DFT results

Formula & Space group & Theory & Constant-pressure heat capacity at room temperature [J/(mol K)] & Specific heat c at room temperature [J/(g K)] & Electronic heat capacity [J/(mol K)] \\
\hline
Ge3 Ti5 & P6$_3$/mcm & r²SCAN & 187.2 & 0.409 & 3.2 \\